When Li_i in K2NiF4-type Ca2SiO4 (I4/mmm, tetragonal) is calculated with the study of a defect (r2SCAN, against HSE06's band edges, with one trapped carrier's self-interaction removed), the ΔHf of the defect at EF = E_VBM + Eg/2 in its most favorable growth limit is 1.86 eV and the midgap interstitial formation energy E_form relative to the elemental phase is 1.10 eV.
When interstitial Ga in Lu3Ga5O12 (Ia-3d) is calculated with the study of a defect (r2SCAN, against HSE06's band edges, with one trapped carrier's self-interaction removed), the ΔHf of the defect at EF = E_VBM + Eg/2 in its most favorable growth limit is 2.10 eV and the midgap interstitial formation energy E_form relative to the elemental phase is 2.10 eV.
When Cu_i in InGa3O6 (P-1, triclinic) is calculated with the study of a defect (r2SCAN, against HSE06's band edges), the ΔHf of the defect at EF = E_VBM + Eg/2 in its most favorable growth limit is 1.00 eV and the midgap interstitial formation energy E_form relative to the elemental phase is 1.00 eV.
When Ni_i in MgZn2WO6 (R3, rhombohedral) is calculated with the study of a defect (r2SCAN, against HSE06's band edges), the ΔHf of the defect at EF = E_VBM + Eg/2 in its most favorable growth limit is 0.23 eV and the mid-gap formation enthalpy ΔHf of the Ni interstitial (Δμ_Ni = 0 relative to the element) is 0.23 eV.